Within r2SCAN, ZrPdAl (P6̄2c) is found to have a mean atomic volume of 18 Å³/atom.